First-principles data

When BaAu2P2 (I4/mmm) is calculated with SOGGA, the cell volume per atom is 20.0 Å³ per atom.